Task: estimate the LDA result for Mg2ZnO3 [#9].
Answer: cell volume 280.4 Å³ and number of formula units Z 4

Task: estimate the MACE-MPA-0 (machine-learned potential) result for NaHSeO4 [P21/c].
Answer: cell volume 392.6 Å³ and number of atoms in the cell 28

Q: What does PBE+rVV10L give for Sn2SeTe [#38]?
A: The cell volume (8 atoms) is 233.7 Å³ and the volume per atom is 29.21 Å³.

Q: What does BEEF-vdW give for MnAu4Mg3 [#139]?
A: The cell volume (16 atoms) is 289.8 Å³.

Q: What does r2SCAN+rVV10 give for Bi2HgO4 [#12]?
A: The cell volume (28 atoms) is 458.9 Å³.

Q: What does r2SCAN+U give for SrFeF5 [#14]?
A: The cell volume (Z = 4) is 440.4 Å³ and the volume per atom is 15.73 Å³.

Q: What does r2SCAN+U give for MnFe5O8 [#12]?
A: The cell volume is 303.5 Å³, the number of formula units Z is 2 and the volume per atom is 10.84 Å³.

Q: What does rev-vdW-DF2 give for AlB5N5P [P-6m2]?
A: The cell volume is 147.4 Å³, the number of atoms in the cell is 12 and the volume per atom is 12.28 Å³.

Task: estimate the PBEsol result for disilver carbonate [#12].
Answer: cell volume 302.9 Å³ and number of formula units Z 4

Task: estimate the r2SCAN result for MoBe3B2 [P6/mmm].
Answer: cell volume (6 atoms) 48.54 Å³

Q: What does r2SCAN+D3(BJ) give for phosphorus(III) fluoride [#40]?
A: The cell volume (Z = 4) is 260.6 Å³ and the volume per atom is 16.29 Å³.

Q: What does r2SCANh give for Sr16Bi8Sc6InRhO48 [#2]?
A: The cell volume is 1094 Å³, the number of atoms in the cell is 80 and the volume per atom is 13.67 Å³.